First-principles data

With PBE, we obtain for Mn2NbVO7 (Cm) (remark: another spin order may be lower) a net magnetic moment of 10.00 μB per formula unit.